Calculated properties

- Li8Cu (C2/m): PET-OMat-S (machine-learned potential) ΔE$_{f}$ 0.0 eV per atom
- Hf2 Pd1 Sb1 Ti4 (Pm, no. 6): r2SCAN meta-GGA ΔE$_{f}$ -0.3 eV per atom
- Cr2 O10 Rb2 U1 (P-1, no. 2): r2SCAN meta-GGA ΔE$_{f}$ -2.4 eV per atom
- Au1 Ga2 (Fm-3m, no. 225): BLYP ΔE$_{f}$ -0.3 eV per atom
- Ga2 In1 (I4/mmm, no. 139): DFT-LDA ΔE$_{f}$ 0.1 eV per atom
- H6 Ni1 Pd1 Rb2 (P-3m1, no. 164): r2SCAN meta-GGA ΔE$_{f}$ -0.2 eV per atom
- Ac1 Ba4 S5 (I4/m, no. 87): r2SCAN+rVV10 ΔE$_{f}$ -2.4 eV per atom
- Cu2HgGeSe2S2 (C2): r2SCAN+rVV10 ΔE$_{f}$ -0.3 eV per atom
- Cu6SnWSe8 (F-43m): vdW-DF3-opt1 ΔE$_{f}$ -0.3 eV per atom
- Ba1 Ge2 Pd5 (Immm, no. 71): r2SCAN meta-GGA ΔE$_{f}$ -0.6 eV per atom
- FeSi (Pm-3m): DFT (PBEsol) ΔE$_{f}$ -0.6 eV per atom; vs measured: FeSi (P213): formation enthalpy -76.9 kJ/mol (298 K)
- Pd2RhS4 (Imma): r2SCAN meta-GGA ΔE$_{f}$ -0.4 eV per atom
- KGeO2H (Cmcm): SevenNet-0 (machine-learned potential) ΔE$_{f}$ -1.0 eV per atom
- N1 Sc3 Zn1 (Pm-3m, no. 221): r2SCAN meta-GGA ΔE$_{f}$ -1.1 eV per atom
- ordered Sr$_{0.8}$Ca$_{0.2}$Au (P4/mmm, no. 123): r2SCAN meta-GGA ΔE$_{f}$ -0.8 eV per atom
- Br3 Co1 K1 (P6$_{3}$/mmc, no. 194), ferromagnetic: HSE06 hybrid DFT (remark: doubtful: it includes the strain energy of another functional's geometry) ΔE$_{f}$ -1.4 eV per atom
- Ba1 La1 O4 Pd2 (P4/mmm, no. 123): r2SCAN meta-GGA ΔE$_{f}$ -2.1 eV per atom
- Co1 S4 V2 (C2/m, no. 12): r2SCAN meta-GGA ΔE$_{f}$ -1.0 eV per atom
- Hg3 Ni1 Ti8 (P4/mmm, no. 123): DFT-LDA (remark: doubtful: it includes the strain energy of another functional's geometry) ΔE$_{f}$ -0.3 eV per atom
- F1 O4 Os1 Rb1 (C2/m, no. 12): r2SCAN meta-GGA ΔE$_{f}$ -1.6 eV per atom
- Pb4Zn2Se5Te (P-3m1): DFT-LDA ΔE$_{f}$ -0.4 eV per atom
- Ag1 P1 S4 Zn1 (I-4, no. 82): SevenNet-l3i5 (machine-learned potential) ΔE$_{f}$ -0.4 eV per atom
- ordered Mg$_{0.4}$Cd$_{0.2}$Zn$_{0.4}$O (I-4m2, no. 119): optB86b-vdW ΔE$_{f}$ -2.0 eV per atom
- Cu6 S8 Se4 Sn3 Zn3 (Cm, no. 8): r2SCAN meta-GGA ΔE$_{f}$ -0.5 eV per atom